First-principles data

[r2SCAN with the gap of HSE06, with independent particles] Ca5Al2Sb6 (Pbam), gap: HSE06, wavelength: 365, period: 100, width: 30, height: 200: film RI at 365 nm = 3.95, optical constant k of the film at 365 nm = 2.36
[r2SCAN with the gap of G0W0@r2SCAN, with independent particles] half-Heusler InLiSi, gap: G0W0, wavelength: 365, period: 100, width: 30, height: 150: film RI at 365 nm = 4.48, optical constant k of the film at 365 nm = 3.03
[r2SCAN with the gap of G0W0@r2SCAN, with independent particles] MgSb₂SrZn (P3m1), gap: G0W0, wavelength: 365, period: 100, width: 30, height: 150: film RI at 365 nm = 4.28, optical constant k of the film at 365 nm = 2.03